Computed values

Within PBE0, Cs2BeTiO4 (space group F-43m) is found to have a cell volume V (32 atoms) of 519.4 Å³. Within DFT (PBE), CoNi2Si6 (space group I4/mmm) is found to have a cell volume V of 236.3 Å³, a number of formula units Z of 2 and a volume per atom of 13.13 Å³. CoPd5 (space group R32, rhombohedral) was studied in DFT-LDA, where its cell volume V (hexagonal axes) equals 246.5 Å³ and its number of atoms in the cell equals 18. Within MACE-MPA-0+D3(BJ) (machine-learned potential), stannite copper cadmium tin sulphide (space group I-42m, tetragonal) is found to have a cell volume V of 333.0 Å³, a number of formula units Z of 2 and a volume per atom of 20.82 Å³. YSc2C2 (space group P-3m1, trigonal) was studied in HISS, where its cell volume V (5 atoms) equals 92.08 Å³. Within r2SCAN+D3(BJ), H2HgNCl (space group Pmma, orthorhombic) is found to have a cell volume V of 150.0 Å³, a number of formula units Z of 2 and a volume per atom of 15.00 Å³. Cu2ZnSiPo4 (space group I-4, tetragonal) was studied in HSEsol, where its cell volume V equals 463.2 Å³, its number of atoms in the cell equals 16 and its volume per atom equals 28.95 Å³. AgCd2GaS4 (space group Pmn21, orthorhombic) was studied in HSE06 hybrid DFT, where its cell volume V (16 atoms) equals 378.9 Å³.